Computed values

Calculations on YPdAuZn5 in C2/m with PBEsol (remark: doubtful: the cell and its end members may not have kept one structure) yield an enthalpy of mixing ΔH_mix from the Immm end members YAu2Zn5 and YPd2Zn5 of 2.778 meV per atom.